DFT results

[r2SCAN meta-GGA] monoclinic CaCuScSe3 in No. 11: E_form = -1.64 eV per atom
[r2SCAN+D3] CrB-type NbB in Cmcm: E_form = -0.87 eV per atom
[r2SCAN meta-GGA] ZrNbAl4 in F-43m: E_form = -0.48 eV per atom
[r2SCAN+rVV10] rhombohedral Li4BaAs2 in No. 166: E_form = -0.99 eV per atom
[DFT-LDA] rhombohedral MgHgSe2 in No. 166: E_form = -0.56 eV per atom
[PET-OMat-S (machine-learned potential)] orthorhombic Al4InP2Sb3 in No. 44: E_form = -0.25 eV per atom
[r2SCAN meta-GGA] hexagonal Hf6PdSb2 in No. 189: E_form = -0.56 eV per atom
[DFT (PBEsol)] orthorhombic CdHg4S5 in No. 44: E_form = -0.29 eV per atom
[r2SCAN+rVV10] Na8Sb2Po in Immm: E_form = -0.66 eV per atom
[r2SCAN+rVV10] NbSnS2Se2 in C2/m (remark: doubtful: it includes the strain energy of another functional's geometry): E_form = -0.75 eV per atom
[r2SCAN meta-GGA] orthorhombic TlGaCl4 (thallium tetrachlorogallate) in No. 62: E_form = -1.37 eV per atom
[BEEF-vdW] monoclinic GdCoB2 in No. 9 (remark: doubtful: it includes the strain energy of another functional's geometry): E_form = -0.26 eV per atom
[r2SCAN meta-GGA] orthorhombic HfTiSi2O8 in No. 71: E_form = -3.08 eV per atom
[DFT-LDA] NbNi2Al in P63/mmc (remark: doubtful: it includes the strain energy of another functional's geometry): E_form = -0.48 eV per atom
[OFR2] hexagonal ZrMoSi in No. 189 (remark: doubtful: it includes the strain energy of another functional's geometry): E_form = -0.64 eV per atom
[rev-vdW-DF2] tetragonal Sb2OS2 (antimony oxysulfide) in No. 129: E_form = -0.64 eV per atom